Formula, Theory, DLTS peak temperature [K]
arsenic in Al8Ga28N36, "HSE06 level and multiphonon plus radiative capture, with detailed balance", 343